Simulation summary

Sc4Zr3O12 (P1) by DFT (r2SCAN) => calculated direct gap E_g^dir 4.60 eV